{"formula": "Mg3SiO4F2 norbergite", "xc": "r²SCAN", "cV(298 K) [kJ/(kg K)]": 0.872}
{"formula": "tetragonal Ag2HgSiTe4", "sg": "I-42m, tetragonal", "xc": "r2SCAN+rVV10", "K/G": 3.47, "longitudinal sound velocity [km/s]": 3.22, "transverse wave speed cT [km/s]": 1.47, "mean sound velocity vm [km/s]": 1.65, "Debye temperature (ΘD) [K]": 157, "glass limit of κ_lat [W/m-K]": 0.35}